Simulation summary

BeAg2SiTeSe3 (P1, no. 1) was studied in HSE, where its calculated band gap equals 2.30 eV.
Within r2SCAN+rVV10, Tl2NpI2Br4 (C2/m) is found to have a net spin moment of 0.00 Bohr magnetons per atom.
YGe3 (Cmcm, no. 63) was studied in r²SCAN (remark: metallic, and in good metals electrons carry most of the heat), where its ratio of bulk to shear moduli (K/G) equals 1.41, its v_l equals 5.04 km s⁻¹, its transverse sound velocity equals 3.04 km s⁻¹, its average acoustic velocity equals 3.36 km s⁻¹, its Debye temperature T_D equals 365 K and its κ_ph,min equals 0.82 W/mK.
Conduction-band electrons in Cu3Mg2SbO6 (R-3c, no. 167) was studied in HSE06+SOC, where its (PF/τ)_max (300 K) equals 3.2 ×10¹⁰ W/(m K² s), its (PF/τ)_max (600 K) equals 9.1 ×10¹⁰ W/(m K² s) and its (PF/τ)_max (900 K) equals 16 ×10¹⁰ W/(m K² s).
Within r²SCAN, Sr2La2MgTi3O12 (P1, no. 1) is found to have a maximum directional lattice thermal conductivity at 300 K from the Boltzmann transport equation with r2SCAN of 2.59 W/mK.
Within r²SCAN, Mn2Ni3Pt3 (Pmmm, no. 47) is found to have a V/N of 13.2 Å3/atom.
MnFe2 (I4/mmm) was studied in r²SCAN, where its electronic DOS at the Fermi energy equals 0.58 per eV per atom.
Within r2SCAN+rVV10, neutral Vac_Zr in a sheet of ZrVTe4 (supercell size: 36 atoms) is found to have a work function φ of 5.34 eV.
Pt3TeS8 (R-3m, no. 166) was studied in r2SCAN+rVV10, where its bulk modulus K equals 40 GPa.
Within r²SCAN, Ag2HfS3 (Cmce, no. 64) is found to have a calculated E_g^dir (with SOC) of 1.63 eV.
Within r²SCAN, Fe2Ga3 (P-3m1, no. 164) is found to have an E_form of -0.10 eV/atom.
BaAg2GaSn (P4/nmm, no. 129) was studied in PET-MAD-S 1.6 (machine-learned potential), where its modulus of rigidity (Hill average) equals 21.18 GPa, its Hill Young's modulus E_H equals 56.04 GPa, its elastic modulus C11 equals 84.57 GPa, its elastic modulus C12 equals 25.24 GPa, its elastic modulus C13 equals 45.30 GPa and its elastic modulus C33 equals 76.28 GPa.